Calculated properties

With hybrid DFT (HSE06), we obtain for the Y$_\text{Sr}$ defect in SrLaAsSe (R3m) an E(+/0) - E$_{VBM}$ of 1.35 eV and an E$_{CBM}$ - E(+/0) of 0.02 eV.

With r2SCAN with HSE06 band edges, we obtain for In vacancy in InAlP2 (P-4m2) an E(3+/+) - E$_{VBM}$ of 0.57 eV, an E$_{CBM}$ - E(3+/+) of 1.70 eV, an E(+/-) - E$_{VBM}$ of 0.96 eV, an E$_{CBM}$ - E(+/-) of 1.31 eV, an E(-/2-) - E$_{VBM}$ of 1.03 eV and an E$_{CBM}$ - E(-/2-) of 1.24 eV.

With DFT (r2SCAN), we obtain for the C$_\text{O}$-C$_\text{O}$ associate in alpha-Al$_{2}$O$_{3}$ (R$\bar{3}$c) (remark: a level of C_O–C_O may be missing) an E(2+/+) - E$_{VBM}$ of 2.76 eV, an E(+/0) - E$_{VBM}$ of 3.28 eV, an E(0/-) - E$_{VBM}$ of 4.07 eV and an E(-/2-) - E$_{VBM}$ of 4.57 eV.

With hybrid DFT (HSE06), we obtain for the Ge$_\text{Al}$-V$_\text{Al}$ associate in wurtzite AlN (P6$_{3}$mc) an E(2+/+) - E$_{VBM}$ of 0.25 eV, an E$_{CBM}$ - E(2+/+) of 5.35 eV, an E(+/0) - E$_{VBM}$ of 1.39 eV, an E$_{CBM}$ - E(+/0) of 4.20 eV, an E(0/-) - E$_{VBM}$ of 2.00 eV and an E$_{CBM}$ - E(0/-) of 3.59 eV.

With r2SCAN with HSE06 band edges, we obtain for the Li$_\text{i}$ defect in BeCN$_{2}$ (I$\bar{4}$m2) (remark: further charges may be stable) an E(+/0) - E$_{VBM}$ of 3.09 eV and an E$_{CBM}$ - E(+/0) of 1.92 eV.

Calculations on the Ti$_\text{i}$ defect in pre-perovskite PbTiO$_{3}$ with DD-RSH-CAM yield an E(3+/2+) - E$_{VBM}$ of 2.57 eV, an E$_{CBM}$ - E(3+/2+) of 1.77 eV, an E(2+/+) - E$_{VBM}$ of 3.34 eV and an E$_{CBM}$ - E(2+/+) of 1.00 eV.

Calculations on the P$_\text{Ga}$ defect in a-Ga$_{2}$O$_{3}$ (mean over sites) with hybrid DFT (HSE06) (remark: this method failed its lab check; a learned potential made the glass; often metastable) yield an E(0/-) - E$_{VBM}$ of 4.80 eV and an E$_{CBM}$ - E(0/-) of -1.04 eV.

Calculations on S on P's site next to a vacancy of P in zinc-blende GaP (F-43m) with DFT (r2SCAN) (remark: the host may rearrange around S_P–v_P(0); S_P–v_P can rearrange into a lower defect) yield an E(2+/0) - E$_{VBM}$ of 0.51 eV.

Calculations on the V$_\text{In}$ defect in InGeS$_{3}$ (P$\bar{3}$1m) with r2SCAN+rVV10 with HSE06 band edges (remark: further charges may be stable) yield an E(0/2-) - E$_{VBM}$ of 0.96 eV, an E$_{CBM}$ - E(0/2-) of 0.95 eV, an E(2-/3-) - E$_{VBM}$ of 1.49 eV and an E$_{CBM}$ - E(2-/3-) of 0.42 eV.

Calculations on the Ca$_\text{i}$ defect in Ba$_{2}$CaBi$_{2}$ (Cmc2$_{1}$) with hybrid DFT (HSE06) (remark: further charges may be stable) yield an E(2+/+) - E$_{VBM}$ of 1.28 eV, an E$_{CBM}$ - E(2+/+) of 0.09 eV, an E(+/0) - E$_{VBM}$ of 1.34 eV and an E$_{CBM}$ - E(+/0) of 0.02 eV.

With DFT (r2SCAN), we obtain for the C$_\text{O}$ defect in a-ZrO$_{2}$ (mean over sites) (remark: the same calculation in HSE06 failed its lab check; a learned potential made the glass) an E(2+/+) - E$_{VBM}$ of 2.20 eV, an E(+/0) - E$_{VBM}$ of 2.38 eV, an E(0/-) - E$_{VBM}$ of 2.51 eV, an E(-/2-) - E$_{VBM}$ of 2.25 eV, an E(2+/0) - E$_{VBM}$ of 2.29 eV and an E(+/-) - E$_{VBM}$ of 2.44 eV.

Calculations on Fe on Zn's site in 8H-ZnS (P63mc) (site 2b at 1/3 2/3 0.12) with r2SCAN with HSE06 band edges yield an E(+/0) - E$_{VBM}$ of 1.10 eV, an E$_{CBM}$ - E(+/0) of 2.29 eV, an E(0/-) - E$_{VBM}$ of 2.88 eV and an E$_{CBM}$ - E(0/-) of 0.51 eV. In the lab, ZnS (phase not stated) shows a defect level above the valence band of 1.75 eV (for Fe, single donor (0/+)) and a defect level above the valence band of 2.01 eV (for Fe, donor (0/+), substitutional on cation site).

Calculations on the O$_\text{i}$ defect in ZnInGaO$_{4}$ (R3m) with DD-RSH-CAM yield an E(+/0) - E$_{VBM}$ of 2.19 eV, an E$_{CBM}$ - E(+/0) of 2.28 eV, an E(0/2-) - E$_{VBM}$ of 3.83 eV and an E$_{CBM}$ - E(0/2-) of 0.64 eV.

With hybrid DFT (HSE06), we obtain for the Ca$_\text{Na}$ defect in Na$_{6}$MgS$_{4}$ (P6$_{3}$mc) (site 6c at 0.47 0.53 0.33) an E(+/0) - E$_{VBM}$ of 3.49 eV and an E$_{CBM}$ - E(+/0) of 0.07 eV.

With r2SCAN with HSE06 band edges, we obtain for interstitial H in tetragonal YOF (P4/nmm) an E(+/-) - E$_{VBM}$ of 3.53 eV and an E$_{CBM}$ - E(+/-) of 3.10 eV.

With hybrid DFT (HSE06), we obtain for the P$_\text{Se}$ defect in Ba$_{2}$B$_{4}$Se$_{13}$ (P2$_{1}$/c) (site 4e at 0.04 0.15 0.84) an E(+/0) - E$_{VBM}$ of 0.18 eV, an E$_{CBM}$ - E(+/0) of 2.07 eV, an E(0/-) - E$_{VBM}$ of 0.78 eV and an E$_{CBM}$ - E(0/-) of 1.47 eV.